DFT results

NbCo2Zn [Fm-3m] was studied in PET-OMat-S (machine-learned potential), where its unit cell volume (16 atoms) equals 208.4 Å³. CdZn3STe3 [Cm] was studied in r2SCAN meta-GGA, where its unit cell volume equals 443.7 Å³, its number of formula units Z equals 2 and its volume per atom equals 27.73 Å³. MnFe4Ge3 [Im-3m] was studied in rVV10, where its unit cell volume equals 190.5 Å³ and its number of atoms in the cell equals 16. Within PET-OMat-S (machine-learned potential), Y2Co2Zn [Immm] is found to have a unit cell volume of 183.4 Å³, a number of formula units Z of 2 and a volume per atom of 18.34 Å³. zinc-blende stannous sulfide was studied in DFT-LDA, where its unit cell volume (Z = 4) equals 260.1 Å³. Within r2SCAN meta-GGA, PbZn4S3Se2 [C2/m] is found to have a unit cell volume (Z = 2) of 397.0 Å³. Within SevenNet-0 (machine-learned potential), CsAuCdSe2 [Cmme] is found to have a unit cell volume (Z = 4) of 666.9 Å³. V2WSiGe5 [P1] was studied in PET-MAD-S 1.6 (machine-learned potential), where its unit cell volume (Z = 1) equals 128.1 Å³.